Calculated properties

[r²SCAN+rVV10] C₁₈H₁₂Br₅Fe₂N₆S₆ (space group No. 146): magnetic moment per formula unit = 5.00 μB
[r²SCAN+U] perovskite gadolinium nickelate (space group No. 62) (remark: the magnetic order is undecided): net moment per formula unit = 8.0 μB
[PBE] CuCoPtNi (space group No. 47) (remark: another spin order may be lower): net moment per formula unit = 2.82 μB
[PBEsol] Bi₄As₃Se (space group No. 6): magnetic moment = 0.00 μB per formula unit
[PBE] AgBiOS (space group No. 129): net magnetic moment = 0.00 μB per formula unit
[r²SCAN+rVV10] Ta₆Bi₂O (space group No. 115): total spin moment = 0.00 μB/formula unit
[r2SCAN] Tl4MoO5 (space group R3c): total magnetic moment per formula unit = 0.00 μB
[PBE0] Gd₄GaSbS₉ (space group No. 41) (remark: in its own antiferromagnetic order): M_tot per f.u. = 0.00 Bohr magnetons
[r2SCAN] Mn₅Co₆Ga (space group No. 65): total moment μ_tot = 20.05 μB per formula unit
[rev-vdW-DF2] MnTe4 (space group P4/mcc) (remark: not the ground state): magnetic moment = 2.88 μB per formula unit
[r²SCAN+U] CuZn₃B₆O₁₃ (space group No. 8) (remark: the magnetic order is undecided): total spin moment = 1.00 μB/formula unit
[HSE06] BiMnSiO5 (space group C2/c): M_tot per f.u. = 0.00 Bohr magnetons
[r2SCAN] Fe₅Pt₄Ni (space group No. 47): M_tot per f.u. = 17.48 Bohr magnetons
[r2SCAN] Sr₂MnTeO₆ (space group No. 12) (remark: other calculations of this phase find no net moment): net moment per formula unit = 5.0 μB
[r2SCAN] LiMgSc₅V₂N₈ (space group No. 10): magnetic moment per formula unit = 0.00 μB
[PBEsol] KSrBi₂O₆ (space group No. 121): magnetic moment per formula unit = 0.00 μB
[HSE06] PbMg₄O₅ (space group No. 87): net moment per formula unit = 0.00 μB
[r²SCAN+U+rVV10] K₂PbCoCl₆ (space group No. 2): total magnetic moment = 0.00 μB per formula unit
[r²SCAN+U+rVV10] (NH₄)₂CrF₅ (space group No. 62): net magnetic moment = 3.00 μB per formula unit
[PBE] CrMoCl₆ (space group No. 148): total magnetic moment per formula unit = 6.0 μB
[r2SCAN] Cs₂NiGeBr₆ (space group No. 187): M_tot per f.u. = 0.00 Bohr magnetons
[r2SCAN] Ag₇MgAl₇TcF₃₂ (space group No. 1) (remark: the magnetic order is undecided): total spin moment = 5.00 μB/formula unit
[r2SCAN] Ca₃MnN₃ (space group No. 63): total moment μ_tot = 0.00 μB per formula unit
[PBEsol] FeCo₆Sb (space group No. 123) (remark: another spin order may be lower): total spin moment = 9.90 μB/formula unit